With r2SCAN meta-GGA, we obtain for CuGeO<sub>3</sub> (copper germanate) (space group R-3) a highest phonon frequency of 874 cm-1, a highest longitudinal phonon frequency at gamma of 872 cm-1, a mean phonon frequency of 392 cm-1, a Debye temperature of the mean phonon frequency of 753 K, a widest phonon gap of 107 cm-1 and a zero point energy of 73.0 meV/atom.
Calculations on K<sub>3</sub>Na<sub>2</sub>Ag<sub>3</sub>Sn<sub>4</sub>O<sub>12</sub> (space group C2/m) with r2SCAN meta-GGA yield a formation energy of -1.6 eV/atom.
With r2SCAN+U, we obtain for monoclinic UGa2BaBr8 (space group P2/m, #10) an effective density of valence states at 300 K of 4.8e+19 per cm³, a distance to the next valence band of its spin of 0.24 eV and a distance to the valence top of the other spin of 0.07 eV.
With r2SCAN meta-GGA, we obtain for Li<sub>2</sub>TaNbO<sub>4</sub> (space group P-6m2) (at 300 K) a lattice thermal conductivity (a) of 28 W/(m K), a lattice thermal conductivity (b) of 28 W/(m K) and a lattice thermal conductivity (c) of 4.1 W/(m K).
Calculations on L10 MnPt(001)/rock-salt ThSe(100) with r2SCAN+rVV10 yield a work of separation of 3.47 J/m², a shortest distance across of 2.93 Å and a contact potential of 2.57 eV.
Calculations on orthorhombic W<sub>2</sub>C(101)/fcc Cu(111), coincidence cell 4 with r2SCAN+rVV10 yield a work of separation of 3.65 J/m², a shortest distance across of 1.95 Å and a contact potential of -0.653 eV.
With r2SCAN meta-GGA, we obtain for Fe<sub>3</sub>Co<sub>8</sub>Ga<sub>5</sub> (space group R-3m) a largest spin moment within a sphere of 3.00 μB.
Calculations on rock-salt LiH(100) deposited on orthorhombic Ba<sub>2</sub>PdF<sub>6</sub>(100) with r2SCAN+rVV10 with HSE06 band edges yield a valence offset (film less substrate) of 2.40 eV and a conduction offset (film less substrate) of 2.34 eV.
With r2SCAN+rVV10, we obtain for Cu<sub>2</sub>CdGeTe<sub>3</sub>S (space group Cm) a distance to the next valence band of 0.07 eV.
With HISS, we obtain for Fe4Sb5O13 (space group P-1) (remark: not the ground state; doubtful) a mean electron effective mass of 2.84 m_e.
Calculations on WTeSe on PbFI with r2SCAN+rVV10 yield a binding energy of 12.87 meV/Å², a spacing of 3.669 Å and an interface dipole of 0.101 eV.
With r2SCAN+rVV10, we obtain for K<sub>8</sub>I<sub>4</sub>BrCl<sub>3</sub> (space group R-3m) a volume of 37 Å³/atom.
With r2SCAN+D3(BJ), we obtain for Nb3TeI7 (space group P3m1) (+1.6% uniaxial strain along [11-20]) a calculated smallest direct gap of 0.616 eV.
With r2SCAN meta-GGA, we obtain for Mg<sub>6</sub>RhSn<sub>2</sub> (space group P-62m) a reflectance (450 nm) of 60 %, a reflectance (550 nm) of 61 %, a reflectance (633 nm) of 65 % and a reflectance (650 nm) of 64 %.
Calculations on amorphous Si50N34H16 at 2.310 g/cm³ with r2SCAN meta-GGA (remark: a learned potential made the glass) yield a static dielectric constant of 8.645.
With r2SCAN meta-GGA, we obtain for orthorhombic gallium(III) selenide a powder d of 37.1 pm/V, a largest d with pump and harmonic polarised alike of 58.5 pm/V and a Miller ratio of 0.174 pm/V.
With GGA-PBEsol, we obtain for Li2MgSnSe4 (space group P2/m) a formation energy of -0.9 eV/atom.
Calculations on Sr<sub>2</sub>NiF<sub>6</sub> (space group P4<sub>2</sub>/mnm) with r2SCAN+U yield a quadrupole coupling size (Ni) of 3.29 MHz and a highest NQR line (Ni) of 1.66 MHz.
With r2SCAN meta-GGA, we obtain for CoO<sub>2</sub> (cobalt dioxide) (space group I4/m) a density of 4.86 g/cm³, an energy above competing phases of 32 meV/atom and a cohesive energy of 4.56 eV/atom.
With HSE06 hybrid DFT, we obtain for InGaS<sub>2</sub>Se (space group Cm) a lowest optical phonon at the zone centre (negative if imaginary) of 38.34 cm⁻¹.
With r2SCAN meta-GGA, we obtain for EuZn<sub>5</sub> (space group P6/mmm) (remark: metallic, and in good metals electrons carry most of the heat) a bulk over shear modulus of 1.69, a longitudinal sound speed of 4.13 km/s, a transverse sound speed of 2.37 km/s, a mean sound speed of 2.64 km/s, a Debye temperature of 302 K and a minimum lattice thermal conductivity of 0.73 W/(m K).
With r2SCAN+rVV10, we obtain for an AsTe<sub>3</sub>(310) slab (space group Ia-3d) a work function of 4.8 eV.
Calculations on In<sub>3</sub>Al<sub>5</sub>As<sub>3</sub>Sb<sub>5</sub> (space group R3m) with GGA-PBEsol yield an elastic constant C44 of 23.85 GPa, a Poisson's ratio (Hill average) of 0.290, a Vickers hardness (empirical estimate) of 3.939 GPa, a longitudinal speed of sound in a polycrystal of 4.309 km/s, a transverse speed of sound in a polycrystal of 2.344 km/s and an elastic Debye temperature of 254.3 K.
Calculations on Mn<sub>3</sub>Ru<sub>4</sub>Ga (space group Pmmm) with r2SCAN meta-GGA yield a states at the Fermi level per eV per atom of its element (Mn 3d) of 0.35, a states at the Fermi level per eV per atom of its element (Ru 4d) of 0.70, a states at the Fermi level per eV per atom of its element (Ga 4s) of 0.024 and a states at the Fermi level per eV per atom of its element (Ga 4p) of 0.16.
Calculations on Ba<sub>4</sub>PdPtBr<sub>2</sub> (space group P2/m) with r2SCAN+rVV10 yield a states at Fermi level with spin-orbit coupling of 0.65 per eV per atom.
Calculations on Ti3S2Se3Te (space group P3m1) with r2SCAN+rVV10 yield an elastic constant C33 of 41.26 GPa, an elastic constant C44 of 13.05 GPa and a Poisson's ratio (Hill average) of 0.225.
Calculations on Sc6GeAs2Te3 (space group C2/m) with r2SCAN meta-GGA yield an electrons per atom (filled shells, As 4s) of 1.6, a band centre from the Fermi level (filled shells, As 4s) of -11.49 eV, an electrons per atom (filled shells, As 4p) of 4.1, a band centre from the Fermi level (filled shells, As 4p) of -3.40 eV, an electrons per atom (filled shells, Te 5s) of 1.7 and a band centre from the Fermi level (filled shells, Te 5s) of -12.35 eV.
Calculations on Ca<sub>2</sub>Rh<sub>4</sub>Sn<sub>3</sub>Ge (space group P-4m2) with r2SCAN meta-GGA yield a resistivity times mean free path along worst axis of 41.5 ×10⁻¹⁶ Ω m².
Calculations on Mn2CoRhZn4 (space group P4/mmm) (1 + 1 superlattice) with GGA-PBEsol yield a density of states within about 0.4 eV of the Fermi level of 0.652 states/eV per atom, a spin polarisation near the Fermi level of -47.44 %, a largest spin moment on one atom of 3.441 μB, a magnetocrystalline anisotropy (positive for an easy axis) of 0.018 meV/atom, a magnetocrystalline anisotropy per volume (positive for an easy axis) of 0.221 MJ/m³ and an orbital moment of the most magnetic element of 0.017 μB.
Calculations on CsYS2 (space group P63/mmc) with AM05 yield a calculated smallest direct gap of 2.732 eV.
With HSE06 hybrid DFT, we obtain for YAgCuSn (space group F-43m) (remark: doubtful) a mean Fermi velocity of 9.930 10⁵ m/s.
With r2SCAN meta-GGA, we obtain for Sc3NiPd2Al3 (space group P-62m) a states at the Fermi level of 0.69 per eV per atom.